* B1 YAs: CHGNet 0.3.0 (machine-learned potential) cell volume V 198.0 Å³, number of formula units Z 4, volume per atom 24.75 Å³
* Mg2Sc2Co (I4/mmm): r²SCAN cell volume V (Z = 2) 202.4 Å³
* Li5NbO5 (C2/m, monoclinic): SevenNet-0 (machine-learned potential) cell volume V 223.0 Å³, number of formula units Z 2
* Y2Ni3PdGe4 (P-4m2, tetragonal): r²SCAN cell volume V 163.0 Å³, number of atoms in the cell 10
* In4AlGaP2Sb4 (P1): DFT-LDA cell volume V (12 atoms) 342.8 Å³, volume per atom 28.56 Å³
* Y2ThCu4 (Imm2, orthorhombic): r²SCAN cell volume V (Z = 2) 289.1 Å³, volume per atom 20.65 Å³
* SnSi2CGe2 (I-4m2): PET-OMat-S (machine-learned potential) cell volume V (Z = 2) 233.0 Å³
* Ni5ZnAl2 (Cmmm, orthorhombic): GGA-PBEsol cell volume V 179.5 Å³, number of atoms in the cell 16, volume per atom 11.22 Å³
* YFe4Si2 (P42/mnm, tetragonal): r²SCAN (remark: doubtful: it relaxed to a cell whose proportions differ from the given one's by over 8%) cell volume V 201.1 Å³, number of atoms in the cell 14, volume per atom 14.37 Å³
* Ca5Pd3 (I4/mcm, tetragonal): r²SCAN cell volume V (Z = 4) 835.8 Å³, volume per atom 26.12 Å³
* CoP3 (Im-3): HSEsol cell volume V (32 atoms) 439.4 Å³, volume per atom 13.73 Å³
* NaBa3SbO6 (R-3c, rhombohedral): r²SCAN cell volume V (hexagonal axes, Z = 6) 1095 Å³
* RuRhBr6 (P-31m, trigonal): PBE+D3(BJ) cell volume V (8 atoms) 213.6 Å³
* Tl3CrS3 (P21/m, monoclinic): r2SCAN+rVV10 cell volume V (14 atoms) 334.9 Å³, volume per atom 23.92 Å³
* MoTiTe4 (P-6m2, hexagonal): r2SCAN+rVV10 cell volume V 161.0 Å³, number of formula units Z 1
* Sr2RhZn4Ga3 (P-4m2, tetragonal): r²SCAN cell volume V (Z = 1) 196.9 Å³
* La2Pd2O7 (Fd-3m): GGA-PBEsol cell volume V 1139 Å³, number of atoms in the cell 88
* Hf3N4 (C2/m, monoclinic): GGA-PBEsol cell volume V (Z = 2) 182.2 Å³, volume per atom 13.01 Å³
* O (P41212, tetragonal): BEEF-vdW cell volume V 150.3 Å³, number of atoms in the cell 8
* C7H9N (Fdd2, orthorhombic): vdW-DF3-opt2 cell volume V (Z = 8) 1197 Å³
* CsPbBiBr6 (P21, monoclinic): r2SCAN+rVV10 cell volume V (Z = 2) 639.0 Å³
* Ba3Au2O (Cmcm, orthorhombic): r2SCAN+rVV10 cell volume V (24 atoms) 739.0 Å³
* GdTmCl6 (C2, monoclinic): r2SCAN+rVV10 cell volume V 475.4 Å³, number of formula units Z 2
* Ge2(OH)3F (P31m): r²SCAN cell volume V (9 atoms) 112.9 Å³
* fcc Ta: r²SCAN cell volume V 74.72 Å³, number of atoms in the cell 4, volume per atom 18.68 Å³
* FeS (P-6m2, hexagonal): SevenNet-l3i5 (machine-learned potential) (remark: not the ground state) cell volume V (2 atoms) 24.75 Å³
* fcc Cu: DFT-LDA cell volume V 43.56 Å³, number of atoms in the cell 4, volume per atom 10.89 Å³
* MoP (P63/mmc, hexagonal): GGA-PBEsol cell volume V 56.61 Å³, number of formula units Z 2, volume per atom 14.15 Å³
* Ba2Au2Sn (Immm, orthorhombic): r²SCAN cell volume V 305.2 Å³, number of formula units Z 2
* TcO2 (I41/amd, tetragonal): GGA-PBE cell volume V 152.0 Å³, number of atoms in the cell 12, volume per atom 12.67 Å³
* AcThRh2 (Pmmn, orthorhombic): r²SCAN cell volume V (Z = 2) 196.7 Å³
* double perovskite Sr2FeCoO6 (Fm-3m): GGA-PBEsol cell volume V (40 atoms) 430.4 Å³